formula & symmetry & system & method & remark & result \\
\hline
CoNi3Pt4 & I4/mmm, no. 139 & - & r²SCAN & - & formation energy -0.14 eV/atom \\
MnCoPt2 & P4/mmm, no. 123 & - & r²SCAN & - & nearest-neighbour Co–Pt distance 2.68 angstrom; nearest-neighbour Mn–Pt distance 2.68 angstrom \\
Ba3Sc2Ge4O14 & C2, no. 5 & - & r²SCAN & - & rate of change of the band gap with pressure 49.3 meV/GPa; computed bandgap volume deformation potential αV -4.67 eV; computed dE_g^dir/d ln V -4.58 eV; bulk modulus 94.7 GPa \\
La4Rh & I41/amd, no. 141 & - & r²SCAN & - & N(EF) 0.91 per eV per atom \\
Nb3V4Sn2 & P-3m1, no. 164 & - & r²SCAN & The state that began with all its spins parallel has moments of quite other sizes, and lies 115 meV per spin above this order in r2SCAN, which is far less than in the model. So its spins don't follow the model, and none of these values can be relied on & Néel temperature 1380 K; T_MFA 1890 K; θCW -607 K; total magnon bandwidth W_mag 702 meV \\
Pb6S5 & C2/m & - & r2SCAN+rVV10 & - & mass per unit volume 7.78 g/cm3; energy relative to competing phases 100 meV atom⁻¹; atomization energy per atom 3.60 eV/atom; DOS(EF) 0.05 per eV per atom \\
Li4HF3 & Pm-3m & +1.5% shear strain between [110] and [001] & PBEsol & - & ε(0) 9.9 \\
Na3ScPa2Te6 & C2/m, no. 12 & - & r2SCAN+rVV10 & - & total DOS at the Fermi energy calculated with SOC 0.57 per eV per atom \\
La2Rh2PdSn3 & Amm2, no. 38 & +2% (001) biaxial strain, out-of-plane dimension fixed & SevenNet-l3i5 (machine-learned potential) & - & E_strain 9.783 meV atom⁻¹; average in-plane stress (tensile positive) 3.130 GPa \\
Sr2PdGa4Ge3 & P-4m2, no. 115 & - & r²SCAN & - & Bader partial charge averaged over Sr sites 1.40 e; Bader partial charge averaged over Pd sites -0.89 e; Bader partial charge averaged over Ga sites 0.04 e; Bader partial charge averaged over Ge sites -0.69 e \\
Ag5Zn4Sn & P4/mmm, no. 123 & - & r²SCAN & - & reflectance at a wavelength of 450 nm 73 %; reflectance at a wavelength of 550 nm 75 %; reflectance at a wavelength of 633 nm 80 %; reflectance at a wavelength of 650 nm 82 % \\
fluorite-type PtSn2 & - & +2% (111) biaxial strain, out-of-plane dimension fixed & HSE06 & - & computed energy band gap 0.00 eV \\